Computed values

[DFT (r2SCAN)] strontium aluminum oxide Sr6Al7O16 [I-43d], (110) slab, terminated by half a plane of O over Sr, AlO, SrO2, O, Al, Al2O4, Al, O, SrO2, AlO, Sr, 2 O, Sr2Al, 2 O, Sr, AlO, SrO2, O, Al, Al2O4, Al, O, SrO2, AlO, Sr, 2 O and Sr2Al and, on the other side, terminated by half a plane of O over Sr2Al, 2 O, Sr, AlO, SrO2, O, Al, Al2O4, Al, O, SrO2, AlO, Sr, 2 O, Sr2Al, 2 O and Sr: γ_avg = 1.18 J/m², half the trace of the mean surface stress tensor (tensile positive) = 0.6 N/m
[r²SCAN+rVV10] elpasolite Cs2NaSbCl6: highest pure quadrupole resonance frequency of chlorine = 9.86 MHz